Task: estimate the MACE-MPA-0 (machine-learned potential) result for Lu4Te3S2O2 (space group C2, no. 5).
Answer: cell volume V (Z = 2) 521.8 Å³

Q: What does r2SCAN meta-GGA give for YAu4Sb (space group F-43m, no. 216)?
A: The cell volume V is 498.7 Å³ and the number of formula units Z is 4.

Task: estimate the HSE03 result for In4AlP5 (space group Imm2, no. 44).
Answer: cell volume V 492.3 Å³ and number of formula units Z 2

Task: estimate the DFT (PBEsol) result for SnCSi (space group P3m1, no. 156).
Answer: cell volume V (6 atoms) 103.3 Å³ and volume per atom 17.21 Å³